compound, system, functional, remark, result
"melt-quenched amorphous O-Ta (28.6 at.% Ta, balance O)", "Ce-for-Ta substitution (Ce(Ta)), mean of the individual site values", HSE06 hybrid DFT, this method missed its lab check; a learned potential made the glass, "vertical trap level above the valence band edge for q = 0 → -1 2.74 eV; unrelaxed charge transition level, energy below E_CBM, 0 → -1 in the 0 geometry 2.14 eV; vertical trap level above the valence band edge for q = -1 → -2 4.49 eV; unrelaxed charge transition level, energy below E_CBM, -1 → -2 in the -1 geometry 0.39 eV; vertical trap level above the valence band edge for q = -2 → -1 2.04 eV; unrelaxed charge transition level, energy below E_CBM, -2 → -1 in the -2 geometry 2.84 eV"
"melt-quenched amorphous O-Al-Mg (28.6 at.% Al and 14.3 at.% Mg, balance O)", "B interstitial (Bᵢ), mean of the individual site values", HSE06 hybrid DFT, this method missed its lab check; a learned potential made the glass, "vertical trap level above the valence band edge for q = +2 → +3 1.55 eV; unrelaxed charge transition level, energy below E_CBM, +2 → +3 in the +2 geometry 3.68 eV; vertical trap level above the valence band edge for q = +1 → +2 0.39 eV; unrelaxed charge transition level, energy below E_CBM, +1 → +2 in the +1 geometry 4.79 eV"
"melt-quenched amorphous O-Hf-Si (16.7 at.% Hf and 16.7 at.% Si, balance O)", "Ti-for-Si substitution (Ti(Si)), mean of the individual site values", HSE06 hybrid DFT, this method missed its lab check; a learned potential made the glass, "vertical trap level above the valence band edge for q = -1 → 0 3.27 eV; unrelaxed charge transition level, energy below E_CBM, -1 → 0 in the -1 geometry 2.66 eV; vertical trap level above the valence band edge for q = -2 → -1 3.12 eV; unrelaxed charge transition level, energy below E_CBM, -2 → -1 in the -2 geometry 2.84 eV"
"melt-quenched amorphous O-La-Si (18.2 at.% La and 18.2 at.% Si, balance O)", "Ce-for-La substitution (Ce(La)), mean of the individual site values", HSE06 hybrid DFT, this method missed its lab check; a learned potential made the glass, "vertical trap level above the valence band edge for q = +1 → 0 3.56 eV; unrelaxed charge transition level, energy below E_CBM, +1 → 0 in the +1 geometry 2.27 eV; vertical trap level above the valence band edge for q = 0 → +1 0.73 eV; unrelaxed charge transition level, energy below E_CBM, 0 → +1 in the 0 geometry 5.11 eV"
"melt-quenched amorphous O-Hf (33.3 at.% Hf, balance O)", "Be-for-Hf substitution (Be(Hf)), mean of the individual site values", HSE06 hybrid DFT, this method missed its lab check; a learned potential made the glass; only 2 of 6 sites gave a value, "vertical trap level above the valence band edge for q = -2 → -1 0.38 eV; unrelaxed charge transition level, energy below E_CBM, -2 → -1 in the -2 geometry 5.36 eV"
"melt-quenched amorphous Si-N-O (40 at.% N and 20 at.% O, balance Si)", "N self-interstitial (Nᵢ), mean of the individual site values", HSE06 hybrid DFT, this method missed its lab check in oxides; a learned potential made the glass; only 3 of 6 sites gave a value, "vertical trap level above the valence band edge for q = -2 → -1 0.83 eV; unrelaxed charge transition level, energy below E_CBM, -2 → -1 in the -2 geometry 3.99 eV"
amorphous LaAlO3, "electrons trapped by the film itself, mean over sites", HSE06 hybrid DFT, this method missed its lab check; a learned potential made the glass, "vertical trap level above the valence band edge for q = -1 → 0 3.67 eV; unrelaxed charge transition level, energy below E_CBM, -1 → 0 in the -1 geometry 1.59 eV; vertical trap level above the valence band edge for q = -2 → -1 3.92 eV; unrelaxed charge transition level, energy below E_CBM, -2 → -1 in the -2 geometry 1.35 eV"
amorphous ZrO2, "Ir on Zr's site, mean over sites", HSE06 hybrid DFT, this method missed its lab check; a learned potential made the glass, "vertical trap level above the valence band edge for q = -3 → -2 2.49 eV; unrelaxed charge transition level, energy below E_CBM, -3 → -2 in the -3 geometry 2.72 eV"